DFT results

Au1 Cl1 Rb2 (Cmcm, #63)
functional: r²SCAN+rVV10
electron effective mass for density of states calculations: 1.2 m_0
effective conduction band density of states (300 K): 3.2e+19 cm⁻³
energy difference between the first and second conduction bands: 1.60 eV
hole effective mass: 0.82 m_0
DOS effective mass m*_DOS (holes): 1.5 m_0
effective valence band density of states (300 K): 4.6e+19 cm⁻³

Cs3KMn2Br8 (P-3m1)
functional: r²SCAN+U+rVV10
electron effective mass for density of states calculations: 0.48 m_0
effective conduction band density of states (300 K): 8.4e+18 cm⁻³
CB1–CB2 separation within the CBM spin channel: 0.29 eV
hole effective mass: 3.2 m_0
DOS effective mass m*_DOS (holes): 4.1 m_0
effective valence band density of states (300 K): 2.1e+20 cm⁻³